Calculated properties

- rhombohedral Sb2Te3 (space group R-3m): r2SCAN + SOC (remark: The undoped crystal's own electrons and holes change the coefficient by 10 μV/K or more up to 10¹⁸ per cm³ at 300 K, up to 10¹⁹ at 600 K and up to 10²⁰ at 900 K, and the second set's often at heavier doping and lower temperature too. Those values hang on the gap, and on giving electrons and holes the same relaxation time. r2SCAN usually makes a gap too narrow. HSE06 gives these bands a gap of 0.04 eV) Seebeck coefficient S of the undoped material at 600 K 51 uV/K, Seebeck coefficient S of the undoped material at 900 K 38 uV/K
- BeGeAsP (space group Cc, #9): r2SCAN + SOC (remark: The undoped crystal's own electrons and holes change the coefficient by 10 μV/K or more up to 10¹⁸ per cm³ at 900 K, and the second set's often at heavier doping and lower temperature too. Those values hang on the gap, and on giving electrons and holes the same relaxation time. r2SCAN usually makes a gap too narrow. HSE06 gives these bands a gap of 1.33 eV) Seebeck coefficient S of the undoped material at 600 K 57 uV/K, Seebeck coefficient S of the undoped material at 900 K 56 uV/K